Simulation summary

Calculations on In8Al2As8BiSb in Pm with r2SCAN meta-GGA yield a ΔH_mix relative to In₄AlAs₄Sb (R3m) and In₄AlAs₄Bi (R3m) of 0.807 meV per atom.
With r2SCAN+rVV10 with HSE06 band edges, we obtain for O substituting for S (OS) in AsS₂ in P2₁, No. 4 (2a position (0.32, 0.51, 0.44), optimal growth conditions for forming this defect) (remark: further charges may be stable) a ΔE_f(q = +2) with the Fermi energy at the VBM of 1.32 eV and a ΔE_f(q = 0) with the Fermi energy at the VBM of 0.33 eV.